First-principles data

Cs<sub>2</sub>Li<sub>2</sub>PbBr<sub>6</sub> (C2/m) was studied in r2SCAN+rVV10, where its electric field gradient (EFG) V<sub>zz</sub> at cesium nuclei equals -1.36 ×10²¹ V/m², its η of the EFG at Cs equals 0.33, its absolute value of the nuclear quadrupole coupling constant of cesium equals 0.113 MHz, its highest ν<sub>NQR</sub>(Cs) equals 0.024 MHz, its electric field gradient (EFG) V<sub>zz</sub> at lithium nuclei equals 0.23 ×10²¹ V/m² and its η of the EFG at Li equals 0.04.

Within rMS-RPBEl, Ag<sub>6</sub>InSn<sub>2</sub> (C2/m) is found to have a volume of 20.6 Å^3/atom.

Within r2SCAN+SOC, GeSb<sub>2</sub>Se<sub>4</sub> (R-3m) (remark: The undoped crystal's own electrons and holes change the coefficient by 10 μV/K or more up to 10¹⁹ per cm³ at 600 K and up to 10¹⁹ at 900 K, and the second set's often at heavier doping and lower temperature too. Those values hang on the gap, and on giving electrons and holes the same relaxation time. r2SCAN usually makes a gap too narrow. HSE06 gives these bands a gap of 0.30 eV) is found to have an intrinsic S<sub>aa</sub>(300 K) of -53 μV K⁻¹, an intrinsic S<sub>aa</sub>(600 K) of -10 μV K⁻¹, an intrinsic S<sub>aa</sub>(900 K) of -4 μV K⁻¹, a thermoelectric power of the undoped crystal parallel to the c axis at 300 K of 119 μV K⁻¹, a thermoelectric power of the undoped crystal parallel to the c axis at 600 K of 217 μV K⁻¹ and a thermoelectric power of the undoped crystal parallel to the c axis at 900 K of 222 μV K⁻¹.

V2O2(OH)3 (Cm) was studied in r2SCAN+U+rVV10, where its V 3d electron count per atom (filled states) equals 3.0, its V 3d-band center vs. VBM (occupied states) equals -2.95 eV, its O 2p electron count per atom (filled states) equals 5.0, its O 2p-band center vs. VBM (occupied states) equals -4.61 eV, its H 1s electron count per atom (filled states) equals 0.3 and its H 1s-band center vs. VBM (occupied states) equals -7.92 eV.

Bi<sub>6</sub>Zn<sub>2</sub>Ru<sub>8</sub>O<sub>27</sub> (C2) was studied in r2SCAN meta-GGA, where its DOS at E<sub>F</sub> with SOC equals 0.16 per eV per atom.

SrCoF<sub>6</sub> (C2/m) was studied in r2SCAN+U (remark: has imaginary modes; without LO-TO splitting), where its highest-frequency Γ mode without LO–TO splitting equals 633 cm-1.

Within optB88-vdW, KCdYF<sub>6</sub> (P312) is found to have a ΔH<sub>f</sub> of -3.39 eV atom⁻¹.

Within PBEsol+SOC, NiAs-type PtSn is found to have an Eliashberg coupling constant λ of 0.37, a proportion of the total e-ph coupling strength λ carried by the three lowest-lying branches of 53 %, a critical temperature for superconductivity of 0.00 K, an anisotropic superconducting transition temperature of 0.12 K, a Sommerfeld constant γ including the electron-phonon factor (1 + λ) of 2.3 mJ/(K² mol of formula units) and a N_↑(E<sub>F</sub>) + N_↓(E<sub>F</sub>) of 0.36 per eV per atom. Experimentally, PtSn (P63/mmc) has a superconducting temperature of 0.37 K (B8_1).

Within AM05, SrPtAs (P-6m2) is found to have a ΔH<sub>f</sub> of -0.97 eV atom⁻¹.

Within r2SCAN+SOC, Y(CO<sub>3</sub>)F (P-62m) is found to have a spin splitting ΔE<sub>VB</sub> of 0.00 meV and a magnitude of the conduction-band spin splitting of 0.00 meV.

Zn<sub>2</sub>ScNbN<sub>4</sub> (Pm) was studied in HSE06 hybrid DFT, where its calculated band gap equals 2.41 eV.

Electrons in CaAgBi (P6<sub>3</sub>mc) was studied in r2SCAN+SOC (remark: The undoped crystal's own electrons and holes change the coefficient by 10 μV/K or more up to 10²⁰ per cm³ at 300 K, up to 10²⁰ at 600 K and up to 10²¹ at 900 K, and the second set's often at heavier doping and lower temperature too. Those values hang on the overlap, and on giving electrons and holes the same relaxation time. r2SCAN can close a real gap. HSE06 gives these bands no gap), where its (S²σ/τ)_max at T = 600 K subject to abs(S) ≥ 100 μV/K equals 55 ×10¹⁰ W/(m K² s).

Within DFT (PBEsol), TaVO5 (P-1) is found to have a calculated minimum vertical band gap of 1.800 eV.

Mn<sub>2</sub>Pt<sub>8</sub>P (P4/mmm) was studied in r2SCAN meta-GGA, where its mean interband ε″ (800–2500 nm) equals 40.

Within r2SCAN meta-GGA, Ca<sub>3</sub>C<sub>3</sub>Se (P1) (temperature: 300 K) is found to have a phonon thermal conductivity along the a axis of 3.0 W/m·K, a lattice thermal conductivity κ<sub>l</sub> in the b direction of 2.8 W/m·K and a phonon thermal conductivity parallel to c of 3.1 W/m·K.

an Y<sub>4</sub>GaS<sub>3</sub>(1 0 0) slab (Pm-3m) was studied in r2SCAN meta-GGA, where its surface energy equals 0.78 J m⁻².

Within r2SCAN+rVV10, GaSnBr5 (Cc) is found to have a hull distance of 53 meV atom⁻¹, a cohesive energy of the solid of 2.82 eV atom⁻¹, a mass density of 4.05 g/cm3 and a ΔE<sub>f</sub> with SOC of -0.828 eV atom⁻¹.

Within r2SCAN meta-GGA, KNdW<sub>2</sub>O<sub>8</sub> (C2/m) is found to have a C<sub>11</sub> of 149 GPa, a C<sub>12</sub> of 75.6 GPa, a C<sub>13</sub> of 61.2 GPa, a C<sub>22</sub> of 172 GPa, a C<sub>23</sub> of 61.8 GPa and a C<sub>33</sub> of 177 GPa.

Within r2SCAN meta-GGA, Fe<sub>3</sub>AlC (R-3m) is found to have a product of resistivity and electron mean free path along the least favourable axis of 33.0 ×10⁻¹⁶ Ω m².

Rb<sub>2</sub>NaYCl<sub>6</sub> (P2<sub>1</sub>/c) was studied in r2SCAN+rVV10, where its average Rb Bader charge equals 0.88 e, its average Na Bader charge equals 0.88 e, its average Y Bader charge equals 2.18 e and its average Cl Bader charge equals -0.80 e.

CaGa<sub>2</sub>Te<sub>4</sub> (Cccm) (temperature: 600 K) was studied in r2SCAN+rVV10, where its median group speed of heat-carrying modes in the direction of best heat conduction equals 1.4 km s⁻¹ and its median lifetime of the phonons responsible for heat conduction along the easiest heat-flow direction equals 4.7 ps.

Within r2SCAN meta-GGA, LaPd<sub>2</sub>Zn<sub>2</sub> (I4/mmm) is found to have a mean atoms-in-molecules (AIM) basin volume for La of 22.1 Å^3, a mean atoms-in-molecules (AIM) basin volume for Pd of 22.4 Å^3 and a mean atoms-in-molecules (AIM) basin volume for Zn of 15.2 Å^3.

K<sub>5</sub>PtCuO<sub>2</sub> (P4/mmm) was studied in MACE-MPA-0 (machine-learned potential), where its G<sub>Hill</sub> equals 11.09 GPa, its polycrystalline Young's modulus (Hill) equals 27.87 GPa, its c<sub>11</sub> equals 33.99 GPa, its c<sub>12</sub> equals 6.23 GPa, its c<sub>13</sub> equals 9.33 GPa and its c<sub>33</sub> equals 61.03 GPa.

K<sub>3</sub>Rh<sub>9</sub>In<sub>3</sub>Sn<sub>8</sub> (Pmm2) was studied in r2SCAN+rVV10, where its ΔH<sub>f</sub> equals -0.36 eV atom⁻¹.

RbKSe (F-43m) was studied in DFT-LDA, where its lowest optical-branch frequency at the BZ center (negative for an imaginary mode) equals 103.0 cm-1.

Within r2SCAN meta-GGA, EuPt<sub>2</sub>H<sub>6</sub> (P4/mmm) is found to have an interband contribution to ε<sub>2</sub> at 3 eV of 2.8 and an interband contribution to ε<sub>2</sub> at 5 eV of 2.4.

CuAg (P4/mmm) was studied in r2SCAN meta-GGA, where its bulk modulus K equals 127 GPa.

Within r2SCAN meta-GGA, RbZnBe<sub>3</sub>F<sub>9</sub> (P-6c2) (remark: signs depend on the cell's orientation) is found to have an ionic contribution to the Pockels coefficient r<sub>22</sub> of -0.38 pm/V.

CaYAuS3 (Cmcm) was studied in r2SCAN meta-GGA, where its hull distance equals 138 meV atom⁻¹, its cohesive energy of the solid equals 4.80 eV atom⁻¹, its mass density equals 5.36 g/cm3 and its ΔE<sub>f</sub> with SOC equals -1.715 eV atom⁻¹.

Within r2SCAN meta-GGA, SiMnSe4 (C2/m) is found to have a calculated band gap of 0.00 eV.

Sc<sub>3</sub>Ni<sub>2</sub>IrAl<sub>3</sub> (P-62m) was studied in r2SCAN meta-GGA, where its calculated band gap including spin-orbit coupling equals 0.00 eV.

Within r2SCAN+SOC, Sr4BiNTe (Cmcm) is found to have a spin splitting ΔE<sub>VB</sub> of 0.00 meV, an α (VB spin splitting) of 0.00 eV Å, a magnitude of the conduction-band spin splitting of 0.00 meV and a linear spin-splitting coefficient of the conduction band of 0.00 eV Å.